When NaCaBiF6 (sodium calcium bismuth fluoride) [P3] is calculated with r²SCAN, the fraction of bismuth s states at the valence band edge is 24 %.